Calculated properties

Q: What does GGA-PBE give for Al<sub>2</sub>NiRh in P4/mmm, #123?
A: The unit cell volume (4 atoms) is 51.58 Å³.

Task: estimate the optB86b-vdW result for O<sub>4</sub>Pb<sub>2</sub>V in I4/mmm, #139.
Answer: unit cell volume 188.4 Å³, number of formula units Z 2 and volume per atom 13.45 Å³

Task: estimate the r²SCAN result for Al<sub>2</sub>PdPt<sub>3</sub>Y<sub>2</sub> in P3m1, #156.
Answer: unit cell volume 149.3 Å³ and number of atoms in the cell 8

Q: What does r²SCAN give for As<sub>4</sub>Ga<sub>2</sub>SiZn in I-4, #82?
A: The unit cell volume (Z = 2) is 353.4 Å³ and the volume per atom is 22.09 Å³.

Task: estimate the GGA-PBEsol result for CoSi<sub>2</sub> in C2/m, #12.
Answer: unit cell volume 148.9 Å³, number of atoms in the cell 12 and volume per atom 12.41 Å³

Q: What does GGA-PBEsol give for Sc2RuP in Amm2?
A: The unit cell volume is 136.4 Å³ and the number of formula units Z is 2.

Q: What does r2SCAN+rVV10 give for Al<sub>2</sub>SrTe<sub>4</sub> in P4/nbm, #125?
A: The unit cell volume (14 atoms) is 461.3 Å³.

Task: estimate the SOGGA result for AsNb<sub>2</sub>P<sub>3</sub>Ta<sub>2</sub> in Cm, #8.
Answer: unit cell volume 251.7 Å³ and number of formula units Z 2

Task: estimate the r2SCAN+U result for Ni<sub>7</sub>O<sub>8</sub> in C2/m, #12.
Answer: unit cell volume (30 atoms) 284.7 Å³

Q: What does r²SCAN give for AcBaHfO<sub>6</sub>Sc in R3, #146?
A: The unit cell volume (hexagonal axes, 30 atoms) is 426.6 Å³ and the volume per atom is 14.22 Å³.

Task: estimate the r²SCAN result for Au2AgIn in Pmmn.
Answer: unit cell volume 147.1 Å³ and number of formula units Z 2

Q: What does GGA-PBEsol give for Mg2Hg2ZnS5 in R3m?
A: The unit cell volume (hexagonal axes, 30 atoms) is 690.6 Å³.

Q: What does r2SCAN+U give for Ba<sub>2</sub>MnO<sub>6</sub>Rh in C2/m, #12?
A: The unit cell volume (20 atoms) is 285.2 Å³.

Q: What does PBE+rVV10L give for GaIn<sub>2</sub>Sb<sub>3</sub> in Imm2, #44?
A: The unit cell volume is 403.3 Å³ and the number of atoms in the cell is 12.

Q: What does r2SCAN+D3(BJ)-ATM give for Cs<sub>2</sub>F<sub>4</sub>V in I4/mmm, #139 (remark: not the ground state)?
A: The unit cell volume is 264.5 Å³, the number of formula units Z is 2 and the volume per atom is 18.89 Å³.

Q: What does PET-OMAD-S (machine-learned potential) give for SnGeSb4Te8 in Cm?
A: The unit cell volume is 892.5 Å³, the number of formula units Z is 2 and the volume per atom is 31.87 Å³.

Q: What does PET-OMAD-S (machine-learned potential) give for In2Ga3ScN6 in P3m1?
A: The unit cell volume is 158.6 Å³ and the number of atoms in the cell is 12.

Task: estimate the r²SCAN result for AlSb<sub>2</sub>Ti<sub>5</sub> in I4/mcm, #140.
Answer: unit cell volume (Z = 4) 569.6 Å³

Task: estimate the r²SCAN result for monoclinic GeO2 in P21/c.
Answer: unit cell volume 165.2 Å³ and number of atoms in the cell 18

Task: estimate the r2SCAN+rVV10 result for C10H18Cu2N4O10 in P-1.
Answer: unit cell volume (Z = 1) 389.4 Å³

Task: estimate the r²SCAN result for Ga<sub>2</sub>Pd<sub>3</sub>Y in P6<sub>3</sub>/mmc, #194.
Answer: unit cell volume (Z = 2) 205.2 Å³ and volume per atom 17.10 Å³

Q: What does LDA give for Hf<sub>4</sub>Ni<sub>2</sub>PdPtSi<sub>4</sub> in Pm, #6?
A: The unit cell volume is 199.1 Å³, the number of atoms in the cell is 12 and the volume per atom is 16.60 Å³.

Task: estimate the LDA result for HgCd2S2Se in P3m1.
Answer: unit cell volume 150.8 Å³, number of atoms in the cell 6 and volume per atom 25.13 Å³

Q: What does r²SCAN give for Mg<sub>4</sub>RbSb<sub>3</sub> in P4/mmm, #123?
A: The unit cell volume is 251.0 Å³ and the number of atoms in the cell is 8.